Computed values

Mo5Ni2 intermetallic (space group C2/m) by GGA-PBEsol -> unit cell volume 196.8 Å³, number of formula units Z 2, volume per atom 14.06 Å³
Si5GeN8 (space group Pm) by r²SCAN -> unit cell volume (14 atoms) 149.8 Å³